Computed values

tetragonal Zn3In2S4 (P-4m2) by r²SCAN+rVV10 → magnetic moment 0.00 μB per formula unit
rhombohedral CrAlF6 (R-3) by PBEsol+SOC → net magnetisation per formula unit 3.00 μ_B
orthorhombic Ba6SrCuSn8O24 (Amm2) by r²SCANh (remark: the magnetic order is undecided) → total magnetic moment 1.00 μB per formula unit
hexagonal Hf3Zr3PdBi2 (P-62m) by r²SCAN → total magnetic moment per formula unit 0.00 μB
tetragonal LiAlS2 (P-4m2) by r²SCAN+rVV10 → net magnetic moment 0.00 μB per formula unit
Cu2SnSiS4 (P3121) by r²SCANh → total spin moment 0.00 μB per formula unit
orthorhombic Nb3Fe3Ni3InGa2 (Imm2) by r²SCAN (remark: another spin order may be lower) → magnetic moment 5.98 μB/formula unit
hexagonal Hf2TiMnAl3 (P6mm) by SCAN+rVV10 (remark: doubtful; another spin order may be lower) → total magnetic moment 2.07 μB per formula unit
Ta2AlC (P-3m1) by r²SCAN → total magnetic moment 0.41 μB/formula unit
tetragonal HfTaTi2O8 (P-4m2) by GGA-PBE (remark: another spin order may be lower) → magnetic moment 1.0 μB/formula unit
cubic YFe2 (Fd-3m) by GGA-PBEsol → magnetic moment 2.89 μB/formula unit
orthorhombic TlCu2TiF9 (Cmm2) by r²SCAN → total magnetic moment 0.00 μB per formula unit
monoclinic Co5Cu (Pm) by GGA-PBEsol (remark: doubtful: it relaxed to a cell whose proportions differ from the given one's by over 8%; another spin order may be lower) → total spin moment 7.73 μB per formula unit
tetragonal La2CoO4 (I4/mmm) by HSE → magnetic moment 0.00 μB/formula unit
monoclinic Mg2C3 (C2/m) by r²SCAN → net magnetic moment 0.00 μB per formula unit
tetragonal Ca4SnS5 (I4/mmm) by r²SCAN+rVV10 → magnetic moment 0.00 μB/formula unit
ZrNiGe (Pnma) by r²SCAN → net magnetic moment 0.00 μB/formula unit
orthorhombic SrMgTaN3 (Cmcm) by r²SCAN → net magnetisation 0.00 μB per formula unit
Sc4RhIn (P4/mmm) by r²SCAN+D3(BJ) (remark: another spin order may be lower) → total spin moment per formula unit 2.52 μB
TlCuCrF6 (C2/c) by r²SCAN+rVV10 → magnetic moment 0.00 μB/formula unit
tetragonal MgCeSn2 (I-42m) by GGA-PBEsol → net magnetisation per formula unit 0.80 μ_B
Na2PdSe2 (Immm) by r²SCAN+rVV10 → net magnetic moment 0.00 μB/formula unit
trigonal Bi2Sn2Te5 (P-3m1) by r²SCAN → total magnetic moment 0.00 μB/formula unit
triclinic KGaGe2Se6 (P1) by r²SCAN → magnetic moment 0.00 μB per formula unit
antiperovskite Sr3SnO (Pm-3m) by r²SCAN+rVV10 → total spin moment 0.00 μB per formula unit
Fe2Ir3Al (P-3m1) by r²SCAN → total magnetic moment 4.79 μB/formula unit
wurtzite-stannite Cu2HgSiSe4 by r²SCAN → total spin moment 0.00 μB per formula unit
tetragonal BaCu2As4 (I4/mmm) by r²SCAN+rVV10 → total magnetic moment 0.00 μB per formula unit
trigonal In12Sb(PF6)11F6 (P-3m1) by r²SCAN → magnetic moment per formula unit 0.00 μB
tetragonal Na2YIr4Si4 (I4/mmm) by r²SCAN → total magnetic moment 0.00 μB per formula unit
tetragonal Cu2GaAlS4 (I-4) by r²SCAN → magnetic moment per formula unit 0.00 μB
tetragonal LuSeF (P4/nmm) by r²SCAN → total spin moment per formula unit 0.00 μB